Computed values

tetragonal Nb$_{2}$Ir$_{3}$Zn (P4/mmm) by PBEsol+DMFT → Sommerfeld coefficient 10.680 mJ/(mol K²)
orthorhombic Ac$_{2}$PuTe$_{3}$ (Immm) by r2SCAN+rVV10 → distance to the convex hull 0.0 meV/atom, crystal binding energy relative to isolated atoms 4.81 eV atom⁻¹, density of states at the Fermi level 0.59 per eV per atom, unenhanced Sommerfeld coefficient γ 8.34 mJ/(mol K²), ρ 8.45 g/cm^3, ΔE$_{f}$ with SOC -1.614 eV atom⁻¹